First-principles data

We ran HSE06 + SOC on hole-type charge carriers in ordered Ba0.5Ca0.5ZrO3 in #44 and found that its Seebeck coefficient at 300 K (doping 1e+18 per cm³) is 702 μV/K, its Seebeck coefficient at 300 K (doping 1e+19 per cm³) is 504 μV/K, its Seebeck coefficient at 300 K (doping 1e+20 per cm³) is 312 μV/K and its Seebeck coefficient at 300 K (doping 1e+21 per cm³) is 144 μV/K.
When YCo3Ga2 in #189 is calculated with DFT-r2SCAN, the mean Bader basin volume (Y) is 14.8 Å³, the mean Bader basin volume (Co) is 14.3 Å³ and the mean Bader basin volume (Ga) is 16.2 Å³.
We ran SOGGA on Pb_Ga (site 1 of 3) in FeGa in #166 (1 out of 13) and found that its density of states within about 0.4 eV of the Fermi level is 0.756 states/eV per atom, its spin polarisation near the Fermi level is -47.07 %, its net spin moment of the cell is 25.91 μB and its largest spin moment on one atom is 2.275 μB.
When the Rb2PtCl6(110)/AlP(110) interface is calculated with r2SCAN+rVV10 with HSE06 band edges, the valence offset (film less substrate) is -0.96 eV and the conduction offset (film less substrate) is -0.21 eV.
When LaTa4Ge2 in #65 is calculated with DFT-r2SCAN (remark: metallic, and in good metals electrons carry most of the heat), the bulk over shear modulus is 2.08, the longitudinal sound speed is 4.36 km/s, the transverse sound speed is 2.36 km/s, the mean sound speed is 2.63 km/s, the Debye temperature is 289 K and the minimum lattice thermal conductivity is 0.69 W/(m K).
We ran DFT-r2SCAN on YNi6Ga4 in #187 and found that its field gradient Vzz (Y) is -4.21 ×10²¹ V/m² and its field gradient's asymmetry (Y) is 0.00.
When Ca4Ir6O19 in #197 is calculated with DFT-r2SCAN (remark: has imaginary modes; without LO-TO splitting), the highest zone-center phonon is 692 cm-1.
When GaAlSe3 in #9 is calculated with r2SCAN and r2SCAN+rVV10 (remark: signs depend on the cell's orientation), the ions' part of the Pockels coefficient (r33) is 2.41 pm/V, the ions' part of the Pockels coefficient (r11) is -0.14 pm/V, the ions' part of the Pockels coefficient (r23) is -1.03 pm/V, the ions' part of the Pockels coefficient (r21) is 0.28 pm/V, the ions' part of the Pockels coefficient (r62) is 0.28 pm/V and the ions' part of the Pockels coefficient (r42) is -0.57 pm/V.
We ran DFT (LDA) on Lu2Mn3NiSn4 in #21 (remark: doubtful: it includes the strain energy of another functional's geometry) and found that its formation energy is -0.03 eV/atom.
We ran DFT-PBEsol on ordered Sr0.5Ca0.5Cu in #225 and found that its lowest optical phonon at the zone centre (negative if imaginary) is 64.20 cm⁻¹, its electron-phonon coupling constant λ is 0.467 and its electrons' mean free path at 300 K is 6.005 nm.
We ran DFT-r2SCAN on YAlS3 in #62 and found that its energy above hull is 46 meV/atom, its cohesive energy is 5.11 eV/atom and its density is 3.66 g/cm³.
We ran DFT-r2SCAN on Sr2Rh3Pt in #166 and found that its electrons per atom (filled shells, Rh 4d) is 8.5, its band centre from the Fermi level (filled shells, Rh 4d) is -1.88 eV, its electrons per atom (filled shells, Pt 5d) is 9.1 and its band centre from the Fermi level (filled shells, Pt 5d) is -3.08 eV.
We ran DFT-PBEsol on ScLaRu2Sn2 in P4mm and found that its formation energy is -0.52 eV/atom.
We ran DFT-r2SCAN on CdHg5S4Te2 in P3m1 (+2% uniaxial strain along [11-20]) and found that its mean transverse strain is -0.751 %.
We ran r2SCAN+rVV10 on SnTeS4 in #12 and found that its electron mass (along c) is 0.32 m_e, its electron mass (along b) is 0.52 m_e and its electron mass (normal to the bc plane) is 1.1 m_e.
When LaPS4 in I41/acd is calculated with r2SCAN + SOC, the valence spin splitting is 0.00 meV, the valence spin splitting coefficient α is 0.00 eV Å, the conduction spin splitting is 0.00 meV and the conduction spin splitting coefficient α is 0.00 eV Å.
When Cs2ZnVS4 in Fddd is calculated with r2SCAN+rVV10, the electron density of states mass is 8.9 m_e, the effective density of conduction states at 300 K is 6.6e+20 per cm³, the distance to the next conduction band of its spin is 0.01 eV, the hole mass is 19 m_e, the hole density of states mass is 9.5 m_e and the effective density of valence states at 300 K is 7.4e+20 per cm³.
We ran r2SCAN+rVV10 on BaLaAgS3 in #62 (absolute temperature 600 K) and found that its lattice thermal conductivity is 0.86 W/(m K), its isotopically pure lattice thermal conductivity is 0.86 W/(m K), its lattice thermal conductivity in 100 nm grains is 0.76 W/(m K), its lattice thermal diffusivity is 0.55 mm²/s, its isochoric heat capacity is 1.57 MJ/(m³ K) and its heat capacity weighted anharmonic linewidth percent of frequency is 5.1.
We ran DFT-r2SCAN on Rh2Pd3 in #166 and found that its formation energy is 0.03 eV/atom.
When Ba8AgBi5 in #82 is calculated with r2SCAN+rVV10, the electron density of states mass is 6.3 m_e, the effective density of conduction states at 300 K is 4e+20 per cm³, the distance to the next conduction band is 0.03 eV, the hole mass is 1.3 m_e, the hole density of states mass is 3.1 m_e and the effective density of valence states at 300 K is 1.4e+20 per cm³.
When the NbFeSb(110)/RbDyO2(0001) interface is calculated with r2SCAN+rVV10 with HSE06 band edges (remark: 4f levels left out), the valence offset (film less substrate) is 0.13 eV and the conduction offset (film less substrate) is -3.65 eV.
We ran DFT-r2SCAN on LaO2 in #225 (remark: doubtful: the cell is unstable against strain in DFT) and found that its elastic constant C11 is 112.5 GPa, its elastic constant C12 is 126.5 GPa and its elastic constant C44 is 50.56 GPa.
When ScWRh6 in #123 is calculated with DFT-r2SCAN, the volume is 14.4 Å³/atom.
We ran DFT-r2SCAN on CdSeO3 in #62 and found that its rms displacement at 298 K (Cd, a) is 0.095 Å, its rms displacement at 298 K (Cd, b) is 0.095 Å, its rms displacement at 298 K (Cd, c) is 0.092 Å, its rms displacement at 298 K (Se, a) is 0.080 Å, its rms displacement at 298 K (Se, b) is 0.091 Å and its rms displacement at 298 K (Se, c) is 0.080 Å.
We ran PET-MAD-S 1.6 (machine-learned potential) on In2Al2PAs3 in P3m1 and found that its lowest optical phonon at the zone centre (negative if imaginary) is 43.45 cm⁻¹.
We ran DFT-r2SCAN on VCo6Zn5 in #65 and found that its plasma frequency is 2.84 eV, its rms Fermi velocity is 2.81 ×10⁵ m/s, its resistivity times mean free path is 18.0 ×10⁻¹⁶ Ω m², its lowest plasma frequency is 1.89 eV, its highest plasma frequency is 3.53 eV and its resistivity times mean free path along best axis is 12.1 ×10⁻¹⁶ Ω m².
When electron carriers in BaAg2GeSe4 in #23 is calculated with r2SCAN + SOC (remark: The undoped crystal's own electrons and holes change the coefficient by 10 μV/K or more up to 10¹⁸ per cm³ at 600 K and up to 10¹⁹ at 900 K, and the second set's often at heavier doping and lower temperature too. Those values hang on the gap, and on giving electrons and holes the same relaxation time. r2SCAN usually makes a gap too narrow. HSE06 gives these bands a gap of 0.93 eV), the highest power factor over relaxation time (300 K) is 6.2 ×10¹⁰ W/(m K² s), the highest power factor over relaxation time (600 K) is 15 ×10¹⁰ W/(m K² s) and the highest power factor over relaxation time (900 K) is 24 ×10¹⁰ W/(m K² s).
When a (100)-oriented Pd5Au surface in #12 (thickness t = 4.5 Å) is calculated with EAM (force field), the surface energy is 1.40 J/m2.
Experiment gives LiH2PO3 (Pna21) a density of 2.02 g/cm³ (single crystal). We ran DFT-r2SCAN on LiH2PO3 in #33 and found that its shear modulus is 16.1 GPa, its Young's modulus is 41.1 GPa, its Poisson ratio is 0.28, its density is 2.03 g/cm³, its hydrostatic bulk modulus is 30.2 GPa and its universal anisotropy index is 0.35.
When InGeNbO6 in #102 (absolute temperature 600 K) is calculated with DFT-r2SCAN, the lattice thermal conductivity is 5.5 W/(m K), the isotopically pure lattice thermal conductivity is 5.5 W/(m K), the lattice thermal conductivity in 100 nm grains is 4.4 W/(m K), the lattice thermal diffusivity is 1.6 mm²/s, the isochoric heat capacity is 3.38 MJ/(m³ K) and the heat capacity weighted anharmonic linewidth percent of frequency is 4.4.
When VCrNi6 in #38 is calculated with DFT-r2SCAN, the plasma frequency is 3.09 eV, the rms Fermi velocity is 2.14 ×10⁵ m/s, the resistivity times mean free path is 12.1 ×10⁻¹⁶ Ω m², the lowest plasma frequency is 2.87 eV, the highest plasma frequency is 3.32 eV and the resistivity times mean free path along best axis is 10.3 ×10⁻¹⁶ Ω m².
When SrCuCr2O8 in #2 is calculated with DFT-r2SCAN, the rms displacement along one axis at 298 K (Sr) is 0.138 Å, the rms displacement along one axis at 298 K (Cu) is 0.098 Å, the rms displacement along one axis at 298 K (Cr) is 0.086 Å and the rms displacement along one axis at 298 K (O) is 0.115 Å.